First-principles data

PBEsol+D3(BJ) run on C₄H₈N₂O₂Se (space group P-1), +0.5% biaxial strain in the (010) plane (remark: doubtful) finished: electron effective mass = 4.06 m₀
DFT (r2SCAN) run on Hf2AuZn6 (space group P-3m1) finished: CIELAB lightness = 79, CIELAB a* (+ red, − green) = 1, b* value = 6, C*ab = 6
r2SCAN's bands fitted to HSE06's (with spin-orbit coupling) run on ordered KNaSnSbI₀.₅Br₀.₅ (space group R3m), temperature: 600, bands: hse06, carriers: electrons, doping: 19 finished: SOC-included HSE06 gap of the input bands = 1.44 eV
r2SCAN+rVV10 run on H₂PtRb₂ (space group I4/mmm) finished: 4p orbital population per Rb atom (occupied states) = 6.0, occupied Rb 4p band center relative to the valence band maximum = -10.58 eV, 5d orbital population per Pt atom (occupied states) = 9.5, occupied Pt 5d band center relative to the valence band maximum = -0.31 eV, 1s orbital population per H atom (occupied states) = 1.4, occupied H 1s band center relative to the valence band maximum = -2.51 eV
r2SCAN+rVV10 run on melt-quenched amorphous Y₂O₃–HfO₂–ZrO₂–Al₂O₃ (29.3 mol% Y₂O₃, 32.7 mol% HfO₂, 31.3 mol% ZrO₂, 6.8 mol% Al₂O₃) (remark: a learned potential made the glass) finished: volumetric mass density = 6.205 g cm⁻³, elastic modulus = 128.513 GPa, average coordination number of the cations = 6.215, mean bond length = 2.177 Å, formation energy E_f = -3.731 eV/atom
DFT (r2SCAN) run on Al₂CFe₂Y₂ (space group C2/m) finished: largest on-site spin moment (sphere-integrated) = 2.22 μB
DFT (r2SCAN) run on CoGeV (space group Pnma) finished: ⟨q_Bader⟩(V) = 1.10 e, ⟨q_Bader⟩(Co) = -0.41 e, ⟨q_Bader⟩(Ge) = -0.69 e
hybrid DFT (HSE06) run on Pt_Au at the Au(001)/GaAs(001) interface, 1.56×10¹⁴ per cm² (remark: an idealized interface; the same calculation in r2SCAN failed its lab check on Si and Ge) finished: n-type SBH = 0.89 eV, φB,p = 0.46 eV
DFT (r2SCAN) run on CrVZr (space group Imma) finished: bulk elastic modulus = 101 GPa
DFT (PBEsol) run on Al2NP (space group Pmc21) finished: lowest q = 0 optical phonon frequency ν_opt (minus sign if imaginary) = 130.2 1/cm
MGGAC run on Pd3Ag2Sn (space group Cmmm), (010) surface, 18.4 Å film finished: average DOS within approximately ±0.2 eV of the Fermi level = 0.259 states/eV per atom
DFT (r2SCAN) run on V4Fe2Si5 (space group Ibam), at 600 K finished: frequency at which the normalised accumulated lattice thermal conductivity reaches 50% = 89 1/cm, frequency at which the normalised accumulated lattice thermal conductivity reaches 90% = 255 1/cm